Computed values

Crystal & Symmetry & Method & Result \\
\hline
BS$_{2}$ & P2$_{1}$/c, #14 & r2SCAN+rVV10 & elastic constant (C11) 27.7 GPa; elastic constant (C12) 8.1 GPa; elastic constant (C13) 5.9 GPa; elastic constant (C22) 114 GPa; elastic constant (C23) 2.2 GPa; elastic constant (C33) 20.6 GPa \\
Ta$_{3}$Mo$_{3}$B$_{4}$ & Amm2, #38 & r²SCAN & elastic constant (C11) 523 GPa; elastic constant (C12) 175 GPa; elastic constant (C13) 181 GPa; elastic constant (C22) 546 GPa; elastic constant (C23) 180 GPa; elastic constant (C33) 542 GPa \\
K$_{3}$AlO$_{3}$ & C2/m, #12 & r²SCAN & elastic constant (C44) 16.2 GPa; elastic constant (C55) 34.5 GPa; elastic constant (C66) 12.8 GPa; elastic constant (C15) -3.7 GPa; elastic constant (C25) -2.7 GPa; elastic constant (C35) 5.7 GPa \\
TaV$_{5}$Rh$_{2}$ & P-4m2, #115 & r²SCAN & elastic constant (C11) 442 GPa; elastic constant (C12) 132 GPa; elastic constant (C13) 127 GPa; elastic constant (C33) 432 GPa; elastic constant (C44) 90.2 GPa; elastic constant (C66) 92.4 GPa \\
YZrFe$_{4}$Si$_{4}$ & P4/mmm, #123 & r²SCAN & elastic constant (C11) 194 GPa; elastic constant (C12) 133 GPa; elastic constant (C13) 90.8 GPa; elastic constant (C33) 255 GPa; elastic constant (C44) 93.7 GPa; elastic constant (C66) 112 GPa \\
CuAuTeSe$_{3}$ & P2$_{1}$/m, #11 & r²SCAN & elastic constant (C46) 5.8 GPa \\
RbAs$_{2}$S$_{4}$ & P-1, #2 & r2SCAN+rVV10 & elastic constant (C45) 4.1 GPa; elastic constant (C46) 0.1 GPa; elastic constant (C56) 4.9 GPa \\
NbMn$_{6}$Ge$_{6}$ & P6/mmm, #191 & r²SCAN & elastic constant (C11) 312 GPa; elastic constant (C12) 78.7 GPa; elastic constant (C13) 65.6 GPa; elastic constant (C33) 301 GPa; elastic constant (C44) 88.6 GPa \\
CsRb3Ag2Sb2 & Pm & r2SCAN+rVV10 & elastic constant (C46) 4.3 GPa \\
Mn5W(PO4)6 & P1 & r2SCAN+U & elastic constant (C11) 137 GPa; elastic constant (C12) 84.2 GPa; elastic constant (C13) 63.9 GPa; elastic constant (C22) 170 GPa; elastic constant (C23) 75.7 GPa; elastic constant (C33) 154 GPa \\
Sc$_{3}$Pt$_{7}$Si$_{4}$ & C2/m, #12 & r²SCAN & elastic constant (C11) 271 GPa; elastic constant (C12) 132 GPa; elastic constant (C13) 148 GPa; elastic constant (C22) 258 GPa; elastic constant (C23) 147 GPa; elastic constant (C33) 275 GPa \\
SrBiO$_{2}$F & P2$_{1}$/m, #11 & r²SCAN & elastic constant (C11) 55.2 GPa; elastic constant (C12) 37.7 GPa; elastic constant (C13) 26.6 GPa; elastic constant (C22) 106 GPa; elastic constant (C23) 38.1 GPa; elastic constant (C33) 81.3 GPa \\
FeC$_{2}$O$_{4}$·2H$_{2}$O & C2/c, #15 & r2SCAN+U+rVV10 & elastic constant (C11) 21.1 GPa; elastic constant (C12) 11.2 GPa; elastic constant (C13) 14.3 GPa; elastic constant (C22) 184 GPa; elastic constant (C23) 31.8 GPa; elastic constant (C33) 103 GPa \\
Ag$_{2}$SiS$_{3}$ & Cc, #9 & r²SCAN & elastic constant (C11) 68.8 GPa; elastic constant (C12) 45.6 GPa; elastic constant (C13) 41.3 GPa; elastic constant (C22) 102 GPa; elastic constant (C23) 49.2 GPa; elastic constant (C33) 92.0 GPa \\
NaSrBO$_{3}$ & P2$_{1}$/c, #14 & r²SCAN & elastic constant (C46) -9.0 GPa \\
NiPd$_{2}$Te$_{4}$ & C2/m, #12 & r²SCAN & elastic constant (C11) 115 GPa; elastic constant (C12) 73.2 GPa; elastic constant (C13) 52.1 GPa; elastic constant (C22) 136 GPa; elastic constant (C23) 58.1 GPa; elastic constant (C33) 143 GPa \\
Ga$_{3}$AsTe$_{3}$ & Cm, #8 & r2SCAN+rVV10 & elastic constant (C44) 30.9 GPa; elastic constant (C55) 26.4 GPa; elastic constant (C66) 17.7 GPa; elastic constant (C15) -2.8 GPa; elastic constant (C25) 5.4 GPa; elastic constant (C35) -10.3 GPa \\
C$_{22}$H$_{17}$N & C2, #5 & r2SCAN+rVV10 & elastic constant (C44) 4.1 GPa; elastic constant (C55) 7.3 GPa; elastic constant (C66) 2.3 GPa; elastic constant (C15) -2.1 GPa; elastic constant (C25) -0.4 GPa; elastic constant (C35) 0.0 GPa \\
LaNb$_{3}$O$_{9}$ & P2$_{1}$/m, #11 & r²SCAN & elastic constant (C46) -2.3 GPa \\
TbCuB5O10 & Ibam & r²SCAN & elastic constant (C44) 146 GPa; elastic constant (C55) 34.5 GPa; elastic constant (C66) 21.9 GPa \\
Sc$_{7}$Mg$_{2}$ & P-31m, #162 & r²SCAN & elastic constant (C11) 97.1 GPa; elastic constant (C12) 37.0 GPa; elastic constant (C13) 19.9 GPa; elastic constant (C33) 116 GPa; elastic constant (C44) 24.8 GPa; elastic constant (C15) 19.1 GPa \\
WMoTe$_{2}$Se$_{2}$ & P-6m2, #187 & r2SCAN+rVV10 & elastic constant (C11) 165 GPa; elastic constant (C12) 36.5 GPa; elastic constant (C13) 11.3 GPa; elastic constant (C33) 46.6 GPa; elastic constant (C44) 16.9 GPa \\
TaVCSe$_{2}$ & P3m1, #156 & r2SCAN+rVV10 & elastic constant (C11) 252 GPa; elastic constant (C12) 46.6 GPa; elastic constant (C13) 17.7 GPa; elastic constant (C33) 67.4 GPa; elastic constant (C44) 19.5 GPa \\
V2O3F3 & P1 & r2SCAN+U & elastic constant (C45) 1.9 GPa; elastic constant (C46) -2.3 GPa; elastic constant (C56) -17.8 GPa \\
C$_{17}$H$_{20}$F$_{2}$N$_{4}$O$_{3}$S & P1, #1 & r2SCAN+rVV10 & elastic constant (C45) 4.1 GPa; elastic constant (C46) -3.5 GPa; elastic constant (C56) -1.4 GPa \\
V$_{6}$SnSb & Pm-3, #200 & r²SCAN & elastic constant (C11) 336 GPa; elastic constant (C12) 104 GPa; elastic constant (C44) 47.2 GPa \\
CaMgPtGa & C2/m, #12 & r²SCAN & elastic constant (C44) 49.2 GPa; elastic constant (C55) 23.8 GPa; elastic constant (C66) 29.1 GPa; elastic constant (C15) -5.7 GPa; elastic constant (C25) 6.8 GPa; elastic constant (C35) -3.3 GPa \\
BaYMgNbO$_{6}$ & P1, #1 & r²SCAN & elastic constant (C11) 276 GPa; elastic constant (C12) 99.8 GPa; elastic constant (C13) 79.7 GPa; elastic constant (C22) 243 GPa; elastic constant (C23) 79.1 GPa; elastic constant (C33) 244 GPa \\
Hf2ZrNi2Rh2As4 & Pm & r²SCAN & elastic constant (C11) 219 GPa; elastic constant (C12) 113 GPa; elastic constant (C13) 115 GPa; elastic constant (C22) 225 GPa; elastic constant (C23) 128 GPa; elastic constant (C33) 240 GPa \\
Mn$_{2}$FeAlO$_{6}$ & P1, #1 & r2SCAN+U & elastic constant (C24) 7.5 GPa; elastic constant (C25) -3.7 GPa; elastic constant (C26) -4.9 GPa; elastic constant (C34) 24.9 GPa; elastic constant (C35) 5.8 GPa; elastic constant (C36) -6.8 GPa \\
CoAsP & P2$_{1}$, #4 & r²SCAN & elastic constant (C11) 328 GPa; elastic constant (C12) 54.7 GPa; elastic constant (C13) 80.6 GPa; elastic constant (C22) 394 GPa; elastic constant (C23) 53.8 GPa; elastic constant (C33) 324 GPa \\
LiBaCrF$_{6}$ & P2$_{1}$/c, #14 & r2SCAN+U & elastic constant (C11) 94.2 GPa; elastic constant (C12) 41.5 GPa; elastic constant (C13) 50.5 GPa; elastic constant (C22) 43.0 GPa; elastic constant (C23) 17.6 GPa; elastic constant (C33) 77.4 GPa \\